Computed values

## Sn2Pd2NbSc (Pmn2_1)
r²SCAN results
formation energy: -0.66 eV/atom

## GaCs6Sb3 (P2_1/m)
r²SCAN+rVV10 results
elastic constant (C46): -0.9 GPa

## Ag2Mg9Y3 (Immm)
r²SCAN results
plasma frequency: 3.38 eV
rms Fermi velocity: 4.04 ×10⁵ m/s
resistivity times mean free path: 19.7 ×10⁻¹⁶ Ω m²
lowest plasma frequency: 3.17 eV
highest plasma frequency: 3.74 eV
resistivity times mean free path along best axis: 18.7 ×10⁻¹⁶ Ω m²

## orthorhombic Rb2P3(011) with a tetragonal LaCuOS(001) overlayer
r²SCAN+rVV10 with HSE06 band edges results
valence offset (film less substrate): -0.60 eV
conduction offset (film less substrate): 0.90 eV

## VHfI6 (P-31m)
LDA results
remark: not the ground state; doubtful: it includes the strain energy of another functional's geometry
formation energy: -1.08 eV/atom

## Ba3Si2P4 (C2/c)
r²SCAN+rVV10 results
mean Bader basin volume (Ba): 27.2 Å³
mean Bader basin volume (Si): 12.9 Å³
mean Bader basin volume (P): 33.0 Å³

## Cu2BeGeTe3Se (P1)
PET-OMat-S (machine-learned potential) results
bulk modulus: 54 GPa

## orthorhombic lanthanum dititanate (Cmc2_1)
r²SCAN results
electron Frohlich coupling: 4.03
electron polaron binding: 274 meV
mean longitudinal polar phonon: 66 meV

## Ba4GeSi (R-3m)
r²SCAN results
nearest neighbours (Ba–Si): 3.46 Å
nearest neighbours (Ba–Ge): 3.47 Å

## ZnCeCs2O4 (I-4)
r²SCAN results
formation energy: -2.23 eV/atom

## Sn3Nb2Ge (Fdd2)
HSE results
volume: 21.1 Å³/atom

## HfTaCo4 (F-43m)
r²SCAN results
interband ε2 (3 eV): 22
interband ε2 (5 eV): 7.0

## TlRuS2O8 (C2/m)
r²SCAN shifted to the HSE06 gap results
computed onset above band gap: 0.38 eV
onset of direct absorption at 10 per μm: 3.47 eV
direct absorption at 589 nm: 0.00 per μm
efficiency of an ideal solar cell 0.5 μm thick by direct absorption: 4.3 %

## PtTe2 (platinum ditelluride) (R-3m)
RPBE results
remark: on (0001)
potential of zero charge in RPBE: -0.51 V
double layer's capacitance in RPBE: 12.0 μF/cm²

## bcc W(110)/orthorhombic YAlO3(001) stack, fit 3
r²SCAN+rVV10 results
shortest distance across: 2.00 Å
interface dipole: 1.45 eV

## VBe2TlF8 (R-3)
r²SCAN+U results
volume: 13.5 Å³/atom

## chalcopyrite cadmium silicon phosphide, +1.2% uniaxial strain along [110]
GGA-PBEsol results
volume: 21.0 Å³/atom

## NiLuSiN (P4/nmm)
r²SCAN results
density: 8.854 g/cm³
mean distance to the nearest neighbour: 1.988 Å
lattice constant a: 3.562 Å
lattice constant c: 8.151 Å
mean distance from the Lu site to its 5 nearest neighbours: 2.468 Å

## SnIn5Mg4 (P4/mmm)
r²SCAN results
width of hyperbolic range: 0.00 eV
mean interband ε2 from 800 to 2500 nm: 65

## Li3Mg2ZnAs3 (Imm2)
r²SCAN results
density: 3.54 g/cm³
energy above competing phases: 11 meV/atom
cohesive energy: 2.82 eV/atom

## SnInPd2Sr (P4/nmm)
r²SCAN results
electrons per atom (filled shells, Pd 4d): 9.4
band centre from the Fermi level (filled shells, Pd 4d): -3.18 eV
electrons per atom (filled shells, In 5s): 1.3
band centre from the Fermi level (filled shells, In 5s): -5.58 eV
electrons per atom (filled shells, In 5p): 2.2
band centre from the Fermi level (filled shells, In 5p): -2.63 eV

## GaCs3Te4 (Imm2)
r²SCAN+rVV10 results
reflectance (450 nm): 15 %
reflectance (550 nm): 17 %
reflectance (633 nm): 20 %
reflectance (650 nm): 22 %

## RuZnLaSrO6 (Pc)
r²SCAN results
rms displacement at 298 K (O, a): 0.087 Å
rms displacement at 298 K (O, b): 0.091 Å
rms displacement at 298 K (O, c): 0.090 Å

## karrooite (MgTi2O5) (Cmcm), N on O's site, site 8f at 0 0.31 0.06
r²SCAN with HSE06 band edges results
unpaired electrons (charge +3): 2
unpaired electrons (charge +2): 1
unpaired electrons (charge +1): 0.00
unpaired electrons (charge -1): 0.00